First-principles data

Calculations on Al2Te2BrCl (Cm, No. 8) with r²SCAN+rVV10 shifted to the HSE06 gap yield a static index of refraction (electronic only) of 2.18, an electronic dielectric constant of 4.74, a n at 589 nm of 2.28, a birefringence Δn at long wavelengths of 0.182, a birefringence value (Δn) at λ = 589 nm of 0.250 and an Abbe number Vd of 15.